Simulation summary

formula & space group & functional & result \\
\hline
Cs9InO4 & I4/mcm & r2SCAN+rVV10 & Cs 5p orbital occupancy per atom 5.9; occupied Cs 5p band center relative to the Fermi level -10.55 eV; In 5s orbital occupancy per atom 0.6; occupied In 5s band center relative to the Fermi level -5.77 eV; In 5p orbital occupancy per atom 0.9; occupied In 5p band center relative to the Fermi level -4.05 eV \\
Tb4Co3Ga16 & P4/mmm & r2SCAN & Ga 4p orbital occupancy per atom 2.0; occupied Ga 4p band center relative to the Fermi level -3.50 eV \\
Cr2AlSi3 & P4mm & r2SCAN & Cr 3d orbital occupancy per atom 5.6; occupied Cr 3d band center relative to the Fermi level -1.85 eV; Al 3p orbital occupancy per atom 2.1; occupied Al 3p band center relative to the Fermi level -4.59 eV; Si 3p orbital occupancy per atom 2.7; occupied Si 3p band center relative to the Fermi level -4.62 eV \\
C21H16N2O & Cc & r2SCAN+rVV10 & C 2p orbital occupancy per atom 2.7; centre of gravity of the occupied C 2p states with respect to the top of the valence band -5.52 eV; H 1s orbital occupancy per atom 0.7; centre of gravity of the occupied H 1s states with respect to the top of the valence band -6.82 eV; O 2p orbital occupancy per atom 4.7; centre of gravity of the occupied O 2p states with respect to the top of the valence band -4.25 eV \\
Ni3Pd2Pt3 & Pmmm & r2SCAN & Ni 3d orbital occupancy per atom 8.7; occupied Ni 3d band center relative to the Fermi level -2.04 eV; Pd 4d orbital occupancy per atom 9.3; occupied Pd 4d band center relative to the Fermi level -3.30 eV; Pt 5d orbital occupancy per atom 9.0; occupied Pt 5d band center relative to the Fermi level -3.47 eV \\
Ba5GeSb2 & Pnma & r2SCAN+rVV10 & Ba 5p orbital occupancy per atom 6.0; centre of gravity of the occupied Ba 5p states with respect to the top of the valence band -13.66 eV; Ge 4s orbital occupancy per atom 1.7; centre of gravity of the occupied Ge 4s states with respect to the top of the valence band -6.75 eV; Ge 4p orbital occupancy per atom 4.3; centre of gravity of the occupied Ge 4p states with respect to the top of the valence band -0.52 eV \\
CoInGaO4 & Imma & r2SCAN+U & Co 3d orbital occupancy per atom 7.2; centre of gravity of the occupied Co 3d states with respect to the top of the valence band -2.53 eV; In 5s orbital occupancy per atom 0.5; centre of gravity of the occupied In 5s states with respect to the top of the valence band -5.72 eV; In 5p orbital occupancy per atom 0.7; centre of gravity of the occupied In 5p states with respect to the top of the valence band -4.20 eV \\
Sr2CaAu6 & P6/mmm & r2SCAN & Au 5d orbital occupancy per atom 9.8; occupied Au 5d band center relative to the Fermi level -4.43 eV \\